When CuHfLi₂ (P4/nmm) is calculated with r2SCAN meta-GGA, the unit cell volume (Z = 2) is 143.2 Å³. We ran GFN1-xTB (tight binding) on AlGaIn₂P₄ (I-4) and found that its cell volume is 381.2 Å³ and its number of atoms in the cell is 16. We ran r2SCAN meta-GGA on La₂MgO₈RuSr₂ (P4/mmm) and found that its volume of the unit cell (14 atoms) is 189.7 Å³. When GePbSe₄Sr (Ama2) is calculated with PET-OMAD-S (machine-learned potential), the unit-cell volume is 778.8 Å³ and the number of formula units Z is 4.